Computed values

Calculations on C$_{4}$H$_{16}$Br$_{6}$N$_{2}$Sn [Pnnm] with r²SCAN+rVV10 yield a V$_{zz}$(N) of -1.35 ×10²¹ V/m², an asymmetry parameter of the electric field gradient at N of 0.99, an absolute value of the nuclear quadrupole coupling constant of nitrogen of 0.669 MHz, a frequency of the uppermost N NQR line of 0.668 MHz, a V$_{zz}$(Sn) of -0.24 ×10²¹ V/m² and an asymmetry parameter of the electric field gradient at Sn of 0.35. Calculations on Ba2ZnSn3 [Fmmm] with DFT (r2SCAN) yield a V$_{zz}$(Zn) of 3.53 ×10²¹ V/m², an asymmetry parameter of the electric field gradient at Zn of 0.03, an absolute value of the nuclear quadrupole coupling constant of zinc of 10.4 MHz and a frequency of the uppermost Zn NQR line of 3.13 MHz. With r²SCAN+rVV10, we obtain for C$_{14}$H$_{8}$N$_{2}$O$_{6}$U [P$\bar{1}$] a V$_{zz}$(N) of -10.9 ×10²¹ V/m², an asymmetry parameter of the electric field gradient at N of 0.39, an absolute value of the nuclear quadrupole coupling constant of nitrogen of 5.40 MHz, a frequency of the uppermost N NQR line of 4.58 MHz, a V$_{zz}$(U) of 99.9 ×10²¹ V/m² and an asymmetry parameter of the electric field gradient at U of 0.06. With DFT (r2SCAN), we obtain for Hf5In2Al [I4/mmm] a V$_{zz}$(In) of -14.5 ×10²¹ V/m², an asymmetry parameter of the electric field gradient at In of 0.00, an absolute value of the nuclear quadrupole coupling constant of indium of 271 MHz, a frequency of the uppermost In NQR line of 45.1 MHz, a V$_{zz}$(Al) of -0.31 ×10²¹ V/m² and an asymmetry parameter of the electric field gradient at Al of 0.00. With DFT (r2SCAN), we obtain for Ag$_{2}$Ba$_{2}$F$_{2}$SSe [P4mm] a V$_{zz}$(Ag) of 1.01 ×10²¹ V/m², an asymmetry parameter of the electric field gradient at Ag of 0.22, a V$_{zz}$(Se) of 7.68 ×10²¹ V/m², an asymmetry parameter of the electric field gradient at Se of 0.00, a V$_{zz}$(S) of 1.59 ×10²¹ V/m² and an asymmetry parameter of the electric field gradient at S of 0.00. Calculations on CaHfRu6B4 [Pmmm] with DFT (r2SCAN) yield a V$_{zz}$(Ca) of 4.52 ×10²¹ V/m², an asymmetry parameter of the electric field gradient at Ca of 0.30, an absolute value of the nuclear quadrupole coupling constant of calcium of 4.46 MHz, a frequency of the uppermost Ca NQR line of 0.947 MHz, a V$_{zz}$(Hf) of -12.4 ×10²¹ V/m² and an asymmetry parameter of the electric field gradient at Hf of 0.52. With DFT (r2SCAN), we obtain for MgN$_{2}$Ta [P4/mmm] a V$_{zz}$(Mg) of 0.02 ×10²¹ V/m², a V$_{zz}$(Ta) of -18.2 ×10²¹ V/m², an asymmetry parameter of the electric field gradient at Ta of 0.00, an absolute value of the nuclear quadrupole coupling constant of tantalum of 1398 MHz and a frequency of the uppermost Ta NQR line of 300 MHz. With DFT (r2SCAN), we obtain for K$_{2}$Mg$_{2}$O$_{6}$Po [C2/m] a V$_{zz}$(K) of -4.84 ×10²¹ V/m², an asymmetry parameter of the electric field gradient at K of 0.26, an absolute value of the nuclear quadrupole coupling constant of potassium of 7.05 MHz, a frequency of the uppermost K NQR line of 3.57 MHz, a V$_{zz}$(Mg) of 1.01 ×10²¹ V/m² and an asymmetry parameter of the electric field gradient at Mg of 0.32. With DFT (r2SCAN), we obtain for Sc8Ni2Ru [C2/m] a V$_{zz}$(Ni) of -2.87 ×10²¹ V/m², an asymmetry parameter of the electric field gradient at Ni of 0.92, an absolute value of the nuclear quadrupole coupling constant of nickel of 11.2 MHz, a frequency of the uppermost Ni NQR line of 6.37 MHz, a V$_{zz}$(Ru) of 4.83 ×10²¹ V/m² and an asymmetry parameter of the electric field gradient at Ru of 0.27. Calculations on AgCl$_{6}$Li$_{2}$Tl [R3] with DFT (r2SCAN) yield a V$_{zz}$(Tl) of 1.65 ×10²¹ V/m², an asymmetry parameter of the electric field gradient at Tl of 0.00, a V$_{zz}$(Ag) of 2.01 ×10²¹ V/m² and an asymmetry parameter of the electric field gradient at Ag of 0.00. With DFT (r2SCAN), we obtain for VIr2Pd [Amm2] a V$_{zz}$(Pd) of 1.99 ×10²¹ V/m², an absolute value of the nuclear quadrupole coupling constant of palladium of 31.8 MHz and a frequency of the uppermost Pd NQR line of 9.05 MHz. Calculations on EuZn$_{5}$ [P6/mmm] with DFT (r2SCAN) yield a V$_{zz}$(Eu) of -0.80 ×10²¹ V/m², an asymmetry parameter of the electric field gradient at Eu of 0.39, an absolute value of the nuclear quadrupole coupling constant of europium of 17.6 MHz and a frequency of the uppermost Eu NQR line of 5.13 MHz. With r²SCAN+rVV10, we obtain for Br$_{2}$ClGa$_{2}$ [P$\bar{1}$] a V$_{zz}$(Cl) of -14.2 ×10²¹ V/m², an asymmetry parameter of the electric field gradient at Cl of 0.96, an absolute value of the nuclear quadrupole coupling constant of chlorine of 28.1 MHz and a frequency of the uppermost Cl NQR line of 16.1 MHz. With DFT (r2SCAN), we obtain for As$_{3}$BaNi$_{3}$ [Pm$\bar{3}$n] a V$_{zz}$(Ba) of 0.00 ×10²¹ V/m², a V$_{zz}$(Ni) of 2.04 ×10²¹ V/m², an asymmetry parameter of the electric field gradient at Ni of 0.00, an absolute value of the nuclear quadrupole coupling constant of nickel of 8.00 MHz, a frequency of the uppermost Ni NQR line of 4.00 MHz and a V$_{zz}$(As) of 3.63 ×10²¹ V/m². Calculations on Al$_{3}$GaLa$_{2}$ [Fmmm] with DFT (r2SCAN) yield a V$_{zz}$(Ga) of 1.56 ×10²¹ V/m², an asymmetry parameter of the electric field gradient at Ga of 0.12, an absolute value of the nuclear quadrupole coupling constant of gallium of 6.45 MHz and a frequency of the uppermost Ga NQR line of 3.23 MHz. With r²SCAN+rVV10, we obtain for Ba$_{2}$SeTe [R3m] a V$_{zz}$(Te) of 1.40 ×10²¹ V/m², an asymmetry parameter of the electric field gradient at Te of 0.00, a V$_{zz}$(Se) of -0.70 ×10²¹ V/m² and an asymmetry parameter of the electric field gradient at Se of 0.00. Calculations on IrLuO$_{6}$Ra$_{2}$ [Fm$\bar{3}$m] with DFT (r2SCAN) yield a V$_{zz}$(Ra) of 0.00 ×10²¹ V/m², a V$_{zz}$(Lu) of 0.00 ×10²¹ V/m², a V$_{zz}$(Ir) of 0.00 ×10²¹ V/m², a V$_{zz}$(O) of 8.03 ×10²¹ V/m², an asymmetry parameter of the electric field gradient at O of 0.00 and an absolute value of the nuclear quadrupole coupling constant of oxygen of 4.97 MHz. With DFT (r2SCAN), we obtain for Ag$_{2}$Ca$_{3}$F$_{8}$ [P2/m] a V$_{zz}$(Ag) of -8.46 ×10²¹ V/m² and an asymmetry parameter of the electric field gradient at Ag of 0.65. With DFT (r2SCAN), we obtain for Au$_{8}$PdY$_{2}$ [Immm] a V$_{zz}$(Y) of 4.98 ×10²¹ V/m², an asymmetry parameter of the electric field gradient at Y of 0.83, an asymmetry parameter of the electric field gradient at Pd of 0.98, an absolute value of the nuclear quadrupole coupling constant of palladium of 34.7 MHz and a frequency of the uppermost Pd NQR line of 9.21 MHz. With r²SCAN+U, we obtain for Fe$_{3}$O$_{24}$P$_{6}$Ti [R3] a V$_{zz}$(Ti) of 0.32 ×10²¹ V/m², an asymmetry parameter of the electric field gradient at Ti of 0.00, an absolute value of the nuclear quadrupole coupling constant of titanium of 1.92 MHz and a frequency of the uppermost Ti NQR line of 0.412 MHz. Calculations on Mg$_{2}$MoO$_{6}$Sc [P1] with r²SCAN+U yield a V$_{zz}$(Sc) of 2.73 ×10²¹ V/m², an asymmetry parameter of the electric field gradient at Sc of 0.32, an absolute value of the nuclear quadrupole coupling constant of scandium of 14.5 MHz, a frequency of the uppermost Sc NQR line of 3.08 MHz, a V$_{zz}$(Mo) of 10.7 ×10²¹ V/m² and an asymmetry parameter of the electric field gradient at Mo of 0.10. With DFT (r2SCAN), we obtain for orthorhombic BNdO$_{3}$ a V$_{zz}$(B) of 2.74 ×10²¹ V/m², an asymmetry parameter of the electric field gradient at B of 0.05, an absolute value of the nuclear quadrupole coupling constant of boron of 2.69 MHz and a frequency of the uppermost B NQR line of 1.34 MHz. Calculations on CuFe$_{5}$Pd$_{6}$ [Immm] with DFT (r2SCAN) yield a V$_{zz}$(Cu) of -1.14 ×10²¹ V/m², an asymmetry parameter of the electric field gradient at Cu of 0.80, an absolute value of the nuclear quadrupole coupling constant of copper of 6.07 MHz and a frequency of the uppermost Cu NQR line of 3.34 MHz. With DFT (r2SCAN), we obtain for AcNaO$_{6}$Os [P312] a V$_{zz}$(Na) of 0.43 ×10²¹ V/m², an asymmetry parameter of the electric field gradient at Na of 0.00, an absolute value of the nuclear quadrupole coupling constant of sodium of 1.08 MHz, a frequency of the uppermost Na NQR line of 0.541 MHz, a V$_{zz}$(Ac) of -6.30 ×10²¹ V/m² and an asymmetry parameter of the electric field gradient at Ac of 0.00.